DFT results

formula	symmetry	method	result
tantalum molybdenum carbide TaMoC2	#44	GGA-PBEsol	unit cell volume (Z = 2) 85.98 Å³
intermetallic Zr4Ni	#87	MACE-MPA-0 (machine-learned potential)	cell volume 205.2 Å³; number of atoms in the cell 10
intermetallic RhAuCu2	#123	LDA	cell volume V 52.22 Å³; number of formula units Z 1
zirconium hafnium sulfide ZrHf2S	#63	r²SCAN+SOC	cell volume V 303.6 Å³; number of formula units Z 4; volume per atom 18.97 Å³
Li2La2Ge3	Cmcm	r²SCAN	volume of the conventional unit cell (28 atoms) 609.0 Å³
zinc-blende ZnO	-	GGA-PBEsol	unit-cell volume (Z = 4) 94.73 Å³
lanthanum zinc oxide La3ZnO	#221	WC	unit cell volume 122.0 Å³; number of formula units Z 1; volume per atom 24.40 Å³
sodium lanthanum tungsten selenide NaLaW2Se8	#82	PET-OMat-S (machine-learned potential)	conventional cell volume (Z = 2) 691.6 Å³; volume per atom 28.81 Å³